Computed values

Na2Sr3P4 (P21/c, monoclinic) was studied in r2SCAN+rVV10, where its volume equals 24.5 Å^3/atom. NaLi2Al3Sb2Te2Br2 (P3m1) was studied in r2SCAN+rVV10, where its volume equals 28.6 Å^3/atom. LaRu2GeP (I4mm, tetragonal) was studied in r²SCAN, where its volume equals 17.9 Å^3/atom. CaRuRhSi2 (I-4m2) was studied in r²SCAN, where its volume equals 16.7 Å^3/atom. KPuVO5 (C2/c, monoclinic) was studied in r2SCAN+U, where its volume equals 16.5 Å^3/atom. Within r2SCAN+rVV10, Cs2SeS (P21/c, monoclinic) is found to have a volume of 39.4 Å^3/atom. Within r²SCAN, antifluorite Ca2Sn is found to have a volume of 35.8 Å^3/atom. Within DFT-LDA, CsK2Bi (Immm, orthorhombic) is found to have a volume of 38.1 Å^3/atom.